- HfVP (P-62m): r2SCAN unit cell volume (9 atoms) 135.7 Å³
- YScAlInN4 (P2/m): HSE06 volume of the unit cell (Z = 1) 92.77 Å³
- InAsO₄ (P2₁/c): r2SCAN unit cell volume 129.0 Å³, number of atoms in the cell 12
- Li₂HgI₄ (P-42m): PBE unit cell volume (Z = 1) 269.2 Å³, volume per atom 38.46 Å³
- CuAu-I ordered InGaAs₂: PET-MAD-S 1.6 (machine-learned potential) volume of the conventional unit cell 102.3 Å³, number of formula units Z 1
- Sr₃ZnN₂O (P4/mmm): HSE06 cell volume V (Z = 1) 129.6 Å³
- PbCdSSe (R3m): PET-OMAD-S (machine-learned potential) cell volume (hexagonal axes) 286.2 Å³, number of atoms in the cell 12
- Y₂TeS (P6₃/mmc): BEEF-vdW unit cell volume 200.8 Å³, number of formula units Z 2
- ZnIr₂Sn₂ (P-3m1): r2SCAN+D3(BJ)-ATM cell volume V (Z = 1) 89.65 Å³
- Ca₂LaYGa₄Si₃Ge (Cm): r2SCAN unit-cell volume (24 atoms) 523.7 Å³
- Al₅GaN₂As₄ (Cm): PET-OMAD-S (machine-learned potential) cell volume V 437.6 Å³, number of atoms in the cell 24, volume per atom 18.23 Å³
- LaTi₂Al₂₀ (Fd-3m): r2SCAN unit-cell volume (184 atoms) 3146 Å³
- NbOBrF2 (Cm): r2SCAN+rVV10 unit-cell volume 193.3 Å³, number of formula units Z 2, volume per atom 19.33 Å³
- Ge₅SSe₂Te₂ (Cm): HSE12s unit cell volume 493.5 Å³, number of atoms in the cell 20
- Sc₂Sb (P4/nmm): r2SCAN cell volume V (6 atoms) 139.4 Å³, volume per atom 23.24 Å³
- PbMnSn2Cl8 (P-1): r2SCAN+U+rVV10 unit cell volume (12 atoms) 335.0 Å³
- Cs₅TaCu₂P₄ (P2₁/c): r2SCAN cell volume (48 atoms) 1631 Å³
- BaCaBi₃ (Pnna): r2SCAN+rVV10 unit cell volume (20 atoms) 697.8 Å³
- MgZn₂O₃ (P31m): MACE-MPA-0 (machine-learned potential) volume of the unit cell (12 atoms) 147.7 Å³
- K4ThMo4O16 (I41/a): r2SCAN cell volume V 1776 Å³, number of atoms in the cell 100, volume per atom 17.76 Å³
- Sn₂BiSbSe₅ (R3m): BEEF-vdW unit cell volume (hexagonal axes, 27 atoms) 836.6 Å³, volume per atom 30.98 Å³
- RbCl₈ (C2/m): r2SCAN+rVV10 unit cell volume 498.2 Å³, number of atoms in the cell 18
- CdPd5As (P4/mmm): PBEsol unit-cell volume (7 atoms) 110.3 Å³
- In2Al5GaTeSe3S4 (Cm): HSE06+D3 volume of the conventional unit cell 813.2 Å³, number of atoms in the cell 32
- RbTiO(NO3)3 (P21): r2SCAN+rVV10 unit-cell volume (Z = 2) 428.1 Å³, volume per atom 14.27 Å³
- CsAgC₂ (P4₂/mmc): r2SCAN+rVV10 unit cell volume (8 atoms) 231.1 Å³
- PtMoTe₄ (P-6m2): rev-vdW-DF2 unit cell volume 152.9 Å³, number of atoms in the cell 6, volume per atom 25.49 Å³
- KTaO₃ (Pm-3m): vdW-DF-cx conventional cell volume (5 atoms) 63.35 Å³, volume per atom 12.67 Å³
- Cd5MgS4Se2 (Pmm2): SevenNet-0 (machine-learned potential) unit cell volume (Z = 1) 322.8 Å³, volume per atom 26.90 Å³
- B1 PbTe: MS2 unit cell volume 267.6 Å³, number of formula units Z 4
- SrGa₂O₄ (P2₁/c): HSE06 cell volume 810.3 Å³, number of atoms in the cell 56, volume per atom 14.47 Å³
- ScCrPd₄Ga₂ (P4/mmm): r2SCAN volume of the unit cell (Z = 1) 121.1 Å³